Simulation summary

At the PET-OMat-S (machine-learned potential) level, Cu2SiS3 (No. 44) shows a lowest Γ-point phonon frequency excluding acoustic modes (imaginary reported as negative) of 73.60 cm-1, a mean κ_lat (T = 300 K) of 4.134 W m⁻¹ K⁻¹ and a lattice thermal conductivity (κ_xx + κ_yy + κ_zz)/3 at 300 K with one isotope per element of 4.153 W m⁻¹ K⁻¹. As measured, Cu2SiS3 (high-temperature allotrope, Cmc21) has a thermal conductivity of 2.3 W/(m K) (polycrystal, 298 K).
At the r2SCAN+rVV10 level, Y4CP (C2/c) shows a calculated VBM–CBM gap of 0.00 eV.
At the r2SCAN with HSE06 band edges level, a B_Si center in silicon pyrophosphate (No. 176) (at the chemical potential limit most favorable to the defect) (remark: further charges may be stable) shows a formation energy at the VBM for charge state 0 of 4.36 eV and a formation energy at the VBM for charge state -1 of 6.68 eV.
According to r2SCAN meta-GGA, In5La6Ca (No. 71) has a density of states at the Fermi level of 0.77 per eV per atom.
At the DD-RSH-CAM with spin-orbit coupling level, MgLi2Se2 (No. 164) shows a calculated smallest vertical gap relative to the band gap E_g, both from DD-RSH-CAM of 0.05 eV.
According to r2SCAN meta-GGA, RbC (No. 71) has a lowest Γ-point phonon frequency excluding acoustic modes (imaginary reported as negative) of 69.30 cm-1.
According to RPA+ on r2SCAN's orbitals, Sb migration by the interstitial mechanism in Si (diamond-cubic, charge +1) (remark: In r2SCAN a form with the displaced host atom further from the guest, or the host further rearranged, lies up to 0.3 eV below the lowest compact form; r2SCAN's gap at that k-point is only 0.36 eV in one structure, and the RPA is unsure at small gaps) has a barrier to long-range migration in 3D of 0.73 eV.
At the r2SCAN meta-GGA level, a disordered solid solution of Cr0.375Mg0.625S (No. 225) shows a ΔH_mix of 43.1 meV atom⁻¹, a regular-solution interaction parameter of 0.368 eV per shared site, a theoretical density of 3.22 g cm⁻³ and a volume expansion relative to Vegard's rule of 1.1 %.
At the r2SCAN meta-GGA level, Al2InY2 (No. 65) shows an ε″ (interband, 0.5 eV) of 39, an ε″ (interband, 0.75 eV) of 21, an ε″ (interband, 1 eV) of 17, an ε″ (interband, 1.25 eV) of 22, an ε″ (interband, 1.5 eV) of 24 and an ε″ (interband, 2 eV) of 23.
At the r2SCAN meta-GGA level, Sm2ZnS2O14Te2 (No. 2) shows a K/G of 1.79, a longitudinal sound velocity v_L of 4.00 km/s, a transverse sound velocity of 2.26 km/s, an average sound speed v_avg of 2.52 km/s, a Debye temperature T_D of 310 K and a κ_L,min of 0.81 W m⁻¹ K⁻¹.
At the r2SCAN meta-GGA level, Pt2NbAl (P4/mmm) shows an absorption cross section per particle volume (C_abs/V) for a small sphere immersed in water, 400 to 700 nm of 16 μm²/μm³ and an absorption cross section per particle volume (C_abs/V) for a small sphere immersed in water, 700 to 1350 nm of 5.4 μm²/μm³.
According to rev-vdW-DF2, a two-dimensional (2D) nanosheet of HfSSe (parallel bilayer, Se-on-Hf stacking) has a bilayer binding energy of 0.260 J m⁻².
According to HSE06 hybrid DFT, the (101) surface of Cu3SnP4O16 (No. 6) (top layer 2 O, then O, from the bulk band edges) has an E_vac − E_CBM of 7.01 eV.
According to RPBE, the (116) surface of In3Zn3As4Te2 (No. 115) (remark: relaxed again to a volume 9% larger than its try's) has a RPBE adsorption energy of H of -0.89 eV, a ΔE_OH* (RPBE) of -0.25 eV and a RPBE ΔΔE_ads (H − OH) of -0.63 eV.
According to r2SCAN meta-GGA, the (101) surface of ThCr2Si2-type Co2SrP2 (top layer a half layer of Sr, then Co) has a mean of the two principal surface stresses (tension positive) of 0.2 N/m.
According to HSEsol, TiTa3N4 (P-6m2) (on the lattice of TiMo3N4) has a calculated VBM–CBM gap of 0.00 eV.